First-principles data

When Ca3IrAl3Si2 (P-62m) is calculated with r²SCAN, the bare intraband plasma frequency ħω_p is 3.68 eV, the unscreened plasma energy (minimum over polarisation directions) is 2.79 eV, the lowest plasmon excitation energy is 14.11 eV, the solar absorptance α<sub>s</sub> (opaque) is 51 %, the T<sub>vis</sub> of a 10 nm film is 27 % and the spectral width of the hyperbolic regime is 0.00 eV.